First-principles data

crystal; symmetry; method; D(E_F) [per eV per atom]
Mg2Au6ZnAl; P-1, no. 2; r2SCAN; 0.26
MgPd8Pt2; C2/m, no. 12; r2SCAN; 1.32
YScAu; Pnma, no. 62; r2SCAN; 0.61
CeU2O6; Immm, no. 71; r2SCAN+U; 0.24
La2Ir2Si2B; C2/m, no. 12; r2SCAN; 0.35
Y10Sn3Te3; P-62m; r2SCAN; 0.54
CaLaRh2; Fm-3m, no. 225; r2SCAN; 0.46
Y3Pd5Ag; P63/mcm, no. 193; r2SCAN; 0.43
MgZr2Ru5Si2; P4/mbm, no. 127; r2SCAN; 0.47
Sc6RhAg; I4/mmm, no. 139; r2SCAN; 0.59
CuInSn2Se5; Cmc21, no. 36; r2SCAN+rVV10; 0.38
CoNi; Pnma, no. 62; r2SCAN; 0.66
Sr4Pt9Al13; P-6m2, no. 187; r2SCAN; 0.41
V5CrMn4; P4/mmm; r2SCAN; 0.43
PdPt5Sb2; Pbam; r2SCAN; 0.47
EuZn2; Imma; r2SCAN; 0.72
Ta4C2SbP; P-6m2, no. 187; r2SCAN; 0.42
BaRh5Si3; Cmcm, no. 63; r2SCAN; 0.81
CoO2; Pnnm, no. 58; r2SCAN+U; 0.021
ZrTa2Ga2; P4/mbm, no. 127; r2SCAN; 0.54
Sc4Ir3Zn; R-3m, no. 166; r2SCAN; 0.32
Sc3Cu4Ge2Si2; Immm, no. 71; r2SCAN; 0.18
Mg3Ni2AuIn3; P-62m, no. 189; r2SCAN; 0.26
SrNi2Al9; I41/amd, no. 141; r2SCAN; 0.35